Calculated properties

formula & space group & case & theory & remark & result & observed \\
\hline
NiCuAl3 & P3m1, no. 156 & - & WC & - & average DOS within approximately ±0.2 eV of the Fermi level 0.202 states/eV per atom & - \\
Hf4NbC5(110) slab & I4/mmm, no. 139 & thickness t = 4.6 Å & r2SCAN & - & average DOS within approximately ±0.2 eV of the Fermi level 0.220 states/eV per atom & - \\
platinum (Pt) & - & uniaxial strain ∥ [110]: +1.5% & LDA & - & average DOS within approximately ±0.2 eV of the Fermi level 1.711 states/eV per atom; mean Fermi velocity ⟨vF⟩ 4.472 10⁵ m/s; Drude ħω_p (rms average over x, y and z) 9.046 eV; bulk resistivity × MFP, directional mean 3.412 10⁻¹⁶ Ω m²; strain energy Es 1.837 meV atom⁻¹; uniaxial stress (tension positive) 2.545 GPa & unstrained Pt (Fm-3m): plasma energy 5.1 eV \\
lanthanum monohydride (LaH) & P63/mmc, no. 194 & - & r2SCAN & - & average DOS within approximately ±0.2 eV of the Fermi level 0.623 states/eV per atom; mean Fermi velocity ⟨vF⟩ 3.249 10⁵ m/s & - \\
carborundum (SiC) & P63/mmc, no. 194 & - & optB86b-vdW & - & average DOS within approximately ±0.2 eV of the Fermi level 0.105 states/eV per atom & - \\
copper indium selenide (CuInSe2) & R-3m, no. 166 & - & PBE & - & average DOS within approximately ±0.2 eV of the Fermi level 0.025 states/eV per atom & - \\
AlB2-type NbB2 & P6/mmm & - & LAK & - & average DOS within approximately ±0.2 eV of the Fermi level 0.340 states/eV per atom; mean Fermi velocity ⟨vF⟩ 8.453 10⁵ m/s & - \\
antifluorite dimagnesium stannide & Fm-3m, no. 225 & 2 GPa & revPBE & doubtful & average DOS within approximately ±0.2 eV of the Fermi level 0.063 states/eV per atom & - \\
Ru2Ir & P-3m1, no. 164 & - & rev-vdW-DF2 & - & average DOS within approximately ±0.2 eV of the Fermi level 0.950 states/eV per atom; mean Fermi velocity ⟨vF⟩ 5.903 10⁵ m/s; Drude ħω_p (rms average over x, y and z) 9.136 eV; in-plane Drude plasma frequency 9.777 eV; ωp ∥ c 7.694 eV; bulk resistivity × MFP, directional mean 4.288 10⁻¹⁶ Ω m² & - \\
alpha-titanium & P63/mmc, no. 194 & - & PBEsol & doubtful & average DOS within approximately ±0.2 eV of the Fermi level 1.130 states/eV per atom & - \\
Zr2Ga & I4/mcm & - & PBEsol & - & average DOS within approximately ±0.2 eV of the Fermi level 0.924 states/eV per atom; Drude ħω_p (rms average over x, y and z) 4.005 eV; in-plane Drude plasma frequency 3.548 eV; ωp ∥ c 4.790 eV; bulk resistivity × MFP, directional mean 12.02 10⁻¹⁶ Ω m²; (ρλ)_ab 14.55 10⁻¹⁶ Ω m² & - \\
germanium (Ge) & - & - & LDA & doubtful & average DOS within approximately ±0.2 eV of the Fermi level 0.015 states/eV per atom & - \\
NbMoTe4 & - & sheet & PBE & - & average DOS within approximately ±0.2 eV of the Fermi level 0.355 states/eV per atom & - \\
L12 Pt3In & Pm-3m, no. 221 & - & PBE & - & average DOS within approximately ±0.2 eV of the Fermi level 0.736 states/eV per atom; mean Fermi velocity ⟨vF⟩ 3.997 10⁵ m/s & - \\
D019 Ti3Sn & - & - & PBEsol & - & average DOS within approximately ±0.2 eV of the Fermi level 1.028 states/eV per atom & - \\
Mg2Zn & Fm-3m & - & PBEsol & - & average DOS within approximately ±0.2 eV of the Fermi level 0.478 states/eV per atom; mean Fermi velocity ⟨vF⟩ 9.237 10⁵ m/s; Drude ħω_p (rms average over x, y and z) 7.388 eV; bulk resistivity × MFP, directional mean 9.215 10⁻¹⁶ Ω m² & - \\
HfZrCO & P4/mmm, no. 123 & - & PBE & - & average DOS within approximately ±0.2 eV of the Fermi level 0.364 states/eV per atom; mean Fermi velocity ⟨vF⟩ 7.450 10⁵ m/s & - \\
Ce2TeI2 & - & sheet & PBEsol & - & average DOS within approximately ±0.2 eV of the Fermi level 2.842 states/eV per atom; spin polarization ratio near the Fermi energy 81.95 %; highest spin magnetic moment among all atomic sites 1.028 μB & - \\
WPt & P4/mmm, no. 123 & uniaxial strain ∥ [110]: -3% & optB88-vdW & - & average DOS within approximately ±0.2 eV of the Fermi level 0.714 states/eV per atom; mean Fermi velocity ⟨vF⟩ 4.631 10⁵ m/s; strain energy Es 8.851 meV atom⁻¹; uniaxial stress (tension positive) -5.700 GPa & - \\
CsCl-type LiAg & Pm-3m & - & LAK & - & average DOS within approximately ±0.2 eV of the Fermi level 0.294 states/eV per atom; mean Fermi velocity ⟨vF⟩ 10.39 10⁵ m/s & - \\
HfPd2Si2 & I4/mmm, no. 139 & same cell size and shape as HfNi2Si2 & LDA & - & average DOS within approximately ±0.2 eV of the Fermi level 0.464 states/eV per atom & - \\
B1 lanthanum monophosphide & - & 2 GPa & WC+SOC & - & average DOS within approximately ±0.2 eV of the Fermi level 0.126 states/eV per atom & - \\
breithauptite (nickel monoantimonide) & - & 5 GPa & LDA & - & average DOS within approximately ±0.2 eV of the Fermi level 0.477 states/eV per atom & - \\
L12 TaCo3 & Pm-3m, no. 221 & +2% [001] uniaxial strain, lateral dimensions fixed & r2SCAN & - & average DOS within approximately ±0.2 eV of the Fermi level 0.709 states/eV per atom; mean Fermi velocity ⟨vF⟩ 2.930 10⁵ m/s; Drude ħω_p (rms average over x, y and z) 4.342 eV; in-plane Drude plasma frequency 4.309 eV; ωp ∥ c 4.407 eV; bulk resistivity × MFP, directional mean 11.01 10⁻¹⁶ Ω m² & - \\